Simulation summary

compound & symmetry & system & functional & result \\
\hline
Al$_{2}$CS & P$\bar{4}$m2 & at 600 K & r²SCAN & percentage ratio of third-order to harmonic forces under classical thermal sampling 21; % of heat-carrying phonon scattering from 4ph processes 10; percentage contribution of tunneling to thermal conductivity 0.00 \\
Sr$_{3}$Fe$_{2}$O$_{4}$Cl$_{2}$ & I4/mmm & - & r²SCAN+U & elastic constant C$_{11}$ 171 GPa; elastic constant C$_{12}$ 93.8 GPa; elastic constant C$_{13}$ 34.7 GPa; elastic constant C$_{33}$ 81.8 GPa; elastic constant C$_{44}$ 32.3 GPa; elastic constant C$_{66}$ 86.5 GPa \\
Cs3PbZn2F9 & P-3m1 & - & r²SCAN & ΔE$_{hull}$ 17 meV atom⁻¹; E$_{coh}$ 3.80 eV per atom; density 5.91 g/cm³; ΔE$_{f}$ with SOC -2.731 eV per atom \\
Ni$_{2}$Mn$_{3}$O$_{8}$ & Pmn2$_{1}$ & - & HSE & maximum magnitude of the atomic-sphere moment μ(Mn) 2.62 Bohr magnetons; maximum magnitude of the atomic-sphere moment μ(Ni) 1.70 Bohr magnetons; maximum magnitude of the atomic-sphere moment μ(O) 0.11 Bohr magnetons \\
Bi$_{2}$OS$_{2}$ & P4/nmm & - & r²SCAN+rVV10 and r²SCAN & α$_{e}$ 0.833; E$_{b}$ (electron polaron) 26 meV; Fröhlich polaron coupling constant for holes 0.762; polaron binding energy for holes 24 meV; m$_{pol}$ (holes) 0.23 m_e; average longitudinal optical (LO) phonon energy 32 meV \\
MgCo$_{6}$Ga$_{5}$ & Immm & - & r²SCAN & maximum sphere-projected spin moment 0.88 Bohr magnetons \\
Ag$_{3}$(NO$_{3}$)$_{2}$(N$_{3}$) & Cmc2$_{1}$ & (1 1 0)-oriented surface, outermost layer O, subsurface O, N (out of AgNO), AgO (out of AgNO) and AgNO$_{2}$ & r²SCAN & displacement of surface oxygen atoms away from the middle of the slab 0.00 angstrom \\
zinc-blende CdTe & F$\bar{4}$3m & - & G₀W₀@r²SCAN (with r²SCAN's spin-orbit coupling added) & theoretical minimum direct gap minus fundamental gap from G0W0 with spin-orbit coupling 0.00 eV \\
C6H8Br2HgN2 & P-1 & - & r²SCAN+rVV10 & N 2p electron count per atom (filled states) 3.5; DOS-weighted average of E − E$_{VBM}$ over occupied N 2p states -3.79 eV; H 1s electron count per atom (filled states) 0.7; DOS-weighted average of E − E$_{VBM}$ over occupied H 1s states -4.97 eV; Hg 5d electron count per atom (filled states) 9.9; DOS-weighted average of E − E$_{VBM}$ over occupied Hg 5d states -5.53 eV \\
ordered Cd$_{0.625}$Hg$_{0.375}$Se$_{0.5}$Te$_{0.5}$ & R3m & - & MACE-MPA-0 (machine-learned potential) & softest optical mode frequency at q = 0 (negative if unstable) 13.13 cm^-1 \\
Cs$_{2}$WO$_{4}$ & Pnma & - & r²SCAN & net spin moment 0.00 μ_B/atom \\
Ir$_{3}$O & P$\bar{3}$ & - & SCAN & V/N 14.6 A^3/atom \\
ordered Hg$_{0.2}$Zn$_{0.8}$S$_{0.8}$Te$_{0.2}$ & R3m & - & r²SCAN+rVV10 & heat of formation -0.71 eV per atom \\
Mn$_{2}$Co$_{3}$Al & Cmmm & +0.75% biaxial strain in the (100) plane & r²SCAN & density of states within about 0.2 eV of the Fermi energy 0.445 states/eV per atom; spin polarization ratio near the Fermi energy 52.87 %; highest spin moment of any atom 3.033 Bohr magnetons; elastic strain energy 1.741 meV atom⁻¹; average in-plane stress (tensile positive) 3.129 GPa \\
UHO & F$\bar{4}$3m & - & r²SCAN & reflectance dip wavelength 600 nm; dip reflectance 21 % \\
Li$_{2}$TlGaTe$_{4}$ & I$\bar{4}$ & +2% uniaxial strain along [001], other dimensions held & r²SCAN0 & theoretical E$_{gap}$ 2.42 eV \\
GaS$_{2}$ & P$\bar{1}$ & holes & HSE06 with spin–orbit coupling & thermoelectric power at 900 K and a carrier density of 1e+18 cm⁻³ 796 μV K⁻¹; thermoelectric power at 900 K and a carrier density of 1e+19 cm⁻³ 598 μV K⁻¹; thermoelectric power at 900 K and a carrier density of 1e+20 cm⁻³ 399 μV K⁻¹; thermoelectric power at 900 K and a carrier density of 1e+21 cm⁻³ 200 μV K⁻¹ \\
Au$_{7}$GaSn$_{2}$Sb$_{2}$ & I4/mmm & - & r²SCAN & electronic density of states at the Fermi level N(E$_{F}$) 0.40 per eV per atom \\
SrCoIrP2 & I-4m2 & - & r²SCAN & electronic density of states at the Fermi level N(E$_{F}$) 0.44 per eV per atom \\
Sc$_{3}$RuCu$_{2}$ & P4/mmm & - & r²SCAN & average Bader charge of Sc 1.49 e; average Bader charge of Ru -1.76 e; average Bader charge of Cu -1.35 e \\
CuAl$_{3}$As$_{2}$S$_{2}$ & P$\bar{4}$m2 & - & r²SCAN & heat of formation -0.78 eV per atom \\
ZrRh2Pt & P4/mmm & (111) surface, ending in ZrRh2Pt over ZrRh2Pt & r²SCAN & surface energy per unit area 2.27 J/m2 \\
KFe$_{3}$(SeO$_{4}$)$_{2}$(OH)$_{6}$ & R$\bar{3}$m & - & r²SCAN+U & ΔE$_{hull}$ 0.0 meV atom⁻¹; density 3.54 g/cm³ \\
BiInS$_{2}$ & P2$_{1}$/m & - & r²SCAN+rVV10 & average volume of bismuth atoms by Bader partitioning 35.0 Å³; average volume of indium atoms by Bader partitioning 15.3 Å³; average volume of sulfur atoms by Bader partitioning 27.6 Å³ \\